Computed values

Calculations on ZrNF (space group R-3m) with AFQMC on cohesion (against r2SCAN) yield an AFQMC correction to E_coh of 0.09 eV/atom.